Simulation summary

We ran MACE-MPA-0 (machine-learned potential) on Sr4ScNbSe8 in C2/m and found that its unit cell volume (28 atoms) is 822.0 Å³.
When triclinic K<sub>4</sub>In<sub>2</sub>S<sub>5</sub> in P-1 is calculated with r²SCAN+rVV10, the unit cell volume is 630.7 Å³, the number of atoms in the cell is 22 and the volume per atom is 28.67 Å³.
When orthorhombic LiMgN is calculated with PET-OMAD-S+D3(BJ) (machine-learned potential), the unit cell volume is 119.4 Å³, the number of atoms in the cell is 12 and the volume per atom is 9.953 Å³.
When orthorhombic MnSnPb in Ima2 is calculated with HSE06 hybrid DFT (remark: doubtful), the unit cell volume is 292.2 Å³ and the number of atoms in the cell is 12.
When orthorhombic Mo<sub>3</sub>Ni<sub>20</sub>B<sub>6</sub> in Imm2 is calculated with r2SCAN meta-GGA, the unit cell volume is 573.6 Å³, the number of formula units Z is 2 and the volume per atom is 9.890 Å³.
We ran rev-vdW-DF2 on trigonal WMo<sub>2</sub>S<sub>5</sub>Te in P3m1 and found that its unit cell volume is 170.2 Å³ and its number of atoms in the cell is 9.
When tetragonal BiOBr is calculated with HSE06+D3, the unit cell volume is 129.0 Å³ and the number of atoms in the cell is 6.
When hexagonal AlZr<sub>3</sub> in P6<sub>3</sub>/mmc is calculated with HSE06 hybrid DFT, the unit cell volume (Z = 2) is 168.6 Å³ and the volume per atom is 21.07 Å³.
When monoclinic In<sub>5</sub>N<sub>3</sub>As<sub>2</sub> in C2 is calculated with r²SCAN+D3(BJ)-ATM+SOC, the unit cell volume is 392.4 Å³ and the number of atoms in the cell is 20.
We ran rVV10 on trigonal YbCl<sub>2</sub> in P-3m1 and found that its unit cell volume is 81.69 Å³ and its number of atoms in the cell is 3.
We ran DFT (PBEsol) on Sc2YN3 in C2/m and found that its unit cell volume is 294.4 Å³ and its number of atoms in the cell is 24.
When tetragonal Ba<sub>4</sub>Pt<sub>4</sub>In<sub>2</sub>SnPbGe<sub>8</sub> in I4mm is calculated with HSEsol, the unit cell volume (Z = 2) is 913.6 Å³.
We ran r2SCAN meta-GGA on monoclinic Cu<sub>3</sub>BiTe<sub>4</sub> in C2/m and found that its unit cell volume is 400.3 Å³ and its number of atoms in the cell is 16.
When CoSi in P63/mmc is calculated with DFT (PBEsol), the unit cell volume is 48.11 Å³ and the number of formula units Z is 2.
When ottemannite Sn2S3 in Pnma is calculated with PET-OMATPES (a learned potential that was trained on r²SCAN), at its own relaxed structure and not DFT's, the unit cell volume is 498.2 Å³ and the number of atoms in the cell is 20.
We ran r²SCAN+rVV10 on trigonal HfCo<sub>2</sub>Bi in P3 and found that its unit cell volume is 618.8 Å³ and its number of formula units Z is 9.
When rhombohedral Y<sub>8</sub>Te<sub>4</sub>SeS<sub>3</sub> in R-3m is calculated with r²SCAN+rVV10, the unit cell volume (hexagonal axes, 48 atoms) is 1208 Å³.
We ran r²SCAN+U on monoclinic NiSnF<sub>4</sub> in C2/c and found that its unit cell volume (24 atoms) is 312.5 Å³ and its volume per atom is 13.02 Å³.
When cubic ScAu<sub>2</sub>Zn in Fm-3m is calculated with PET-MAD-S 1.6 (machine-learned potential), the unit cell volume (16 atoms) is 277.4 Å³.
When LuHfSbO6 in P312 is calculated with SevenNet-0 (machine-learned potential), the unit cell volume is 117.3 Å³, the number of formula units Z is 1 and the volume per atom is 13.04 Å³.
When delafossite CuMnO<sub>2</sub> in R-3m is calculated with DFT (PBEsol), the unit cell volume (hexagonal axes) is 134.5 Å³ and the number of formula units Z is 3.
When monoclinic Mg<sub>2</sub>ZnCdS<sub>4</sub> in Cm is calculated with PET-OMat-S (machine-learned potential), the unit cell volume is 738.4 Å³ and the number of formula units Z is 4.
When monoclinic SrCaYAgSe<sub>4</sub> in P2/m is calculated with DFT-LDA, the unit cell volume is 195.7 Å³ and the number of formula units Z is 1.
We ran r2SCAN meta-GGA on rhombohedral NiFe<sub>2</sub>CrO<sub>6</sub> in R3 and found that its unit cell volume (hexagonal axes) is 289.8 Å³ and its number of formula units Z is 3.
When orthorhombic Ba<sub>2</sub>HgF<sub>6</sub> in Cmce is calculated with r2SCAN meta-GGA, the unit cell volume (36 atoms) is 646.2 Å³.
When tetragonal FeAlGe in P4/nmm is calculated with r2SCAN meta-GGA, the unit cell volume (Z = 2) is 87.18 Å³.
When rhombohedral La<sub>2</sub>PtSe in R-3m is calculated with PET-OMAD-S (machine-learned potential), the unit cell volume (hexagonal axes, 12 atoms) is 329.9 Å³ and the volume per atom is 27.50 Å³.
We ran DFT (PBEsol) on orthorhombic PtCu<sub>3</sub> in Pmmm and found that its unit cell volume (4 atoms) is 49.45 Å³ and its volume per atom is 12.36 Å³.
When hexagonal Eu<sub>2</sub>Cu<sub>2</sub>SiGe in P-6m2 is calculated with DFT (PBEsol), the unit cell volume is 120.8 Å³ and the number of atoms in the cell is 6.
We ran PET-OMat-S (machine-learned potential) on rhombohedral Zn<sub>5</sub>S<sub>3</sub>SeTe in R3m and found that its unit cell volume (hexagonal axes) is 678.8 Å³ and its number of formula units Z is 3.
We ran DFT (PBEsol) on Na2LiTlTe3 in P4/mmm and found that its unit cell volume is 230.6 Å³, its number of formula units Z is 1 and its volume per atom is 32.95 Å³.
We ran r2SCAN meta-GGA on orthorhombic CaTm<sub>2</sub>O<sub>4</sub> in Cmcm and found that its unit cell volume is 376.3 Å³ and its number of formula units Z is 4.